{"compound": "Ni2Rh3Sr(0001) surface", "space_group": "P6/mmm", "system": "terminated by 3 Rh, with SrNi2 beneath and, on the other side, SrNi2-terminated, with 3 Rh beneath", "method": "DFT-r2SCAN", "surface energy averaged over both terminations [J/m²]": 2.06, "half the trace of the mean surface stress tensor (tensile positive) [N/m]": 1.3}
{"compound": "Bi4F13K", "space_group": "I-4", "system": "oxygen on the fluorine site, site 2c at 0 0.5 0.25", "method": "r²SCAN with HSE06 band edges", "remark": "further charges may be stable", "N_unpaired (q = +3)": 0.00, "N_unpaired (q = +1)": 0.00, "N_unpaired (q = 0)": 1, "N_unpaired (q = -1)": 0.00}
{"compound": "MnPb", "space_group": "P2_13", "method": "AM05", "net magnetic moment μ [μB/atom]": 1.86}
{"compound": "CdZnO2", "space_group": "Pna21", "system": "Fe on Zn's site", "method": "r²SCAN with HSE06 band edges", "remark": "further charges may be stable; Its formation energy is below zero at every Fermi level, so either the crystal takes up this defect in bulk, or a competing phase that would limit it isn't listed", "N_unpaired (q = +1)": 5}
{"compound": "Cl5Na2OW", "space_group": "I4mm", "method": "DFT-PBEsol", "V/N [Å³ per atom]": 24.8}
{"compound": "WMoSe2S2", "space_group": "P1", "method": "rVV10", "remark": "doubtful", "CBM effective mass [m_e]": 0.69}
{"compound": "KSrHgSb", "space_group": "F-43m", "method": "DFT-r2SCAN", "lowest ω_opt(Γ) (< 0 if imaginary) [cm^-1]": 47.34, "Tr(κ_L)/3 at 300 K [W/mK]": 0.672, "directionally averaged lattice thermal conductivity at 300 K without isotope scattering [W/mK]": 0.674}
{"compound": "GaMnO3", "space_group": "P6_3/mmc", "method": "DFT-PBEsol", "lowest ω_opt(Γ) (< 0 if imaginary) [cm^-1]": 87.78}
{"compound": "Sr2CuAg2", "space_group": "C2/m", "method": "DFT-r2SCAN", "copper electric field gradient (V_zz) [×10²¹ V/m²]": 3.82, "Cu-site field-gradient asymmetry parameter": 0.04, "modulus of the copper nuclear quadrupole coupling e²Qq/h [MHz]": 20.3, "Cu NQR frequency ν_NQR (highest line) [MHz]": 10.2}
{"compound": "Fe2HfNb", "space_group": "P4/mmm", "method": "DFT-r2SCAN", "enthalpy of formation [eV per atom]": -0.04}
{"compound": "B2Hf3S2Zr", "space_group": "P3m1", "method": "DFT-PBEsol", "V/N [Å³ per atom]": 15.6}
{"compound": "Ba2LaAlS5", "space_group": "Cmc21", "system": "at 600 K", "method": "r²SCAN+rVV10", "κ_L [W/mK]": 1.2, "lattice contribution to thermal conductivity in the isotopically pure limit [W/mK]": 1.2, "phonon thermal conductivity for a grain size of 100 nm [W/mK]": 0.98, "thermal diffusivity α (lattice only) [mm²/s]": 0.78, "heat capacity at constant volume (C_v) [MJ/(m³ K)]": 1.49, "heat-capacity-weighted anharmonic linewidth-to-frequency ratio in percent": 4.0}